| compound | space group | case | functional | volume [Å³ per atom] |
|---|---|---|---|---|
| BaAu<sub>2</sub>SiTe<sub>3</sub>Se | P1, no. 1 | -0.8% uniaxial strain along [100] | PBEsol | 29.7 |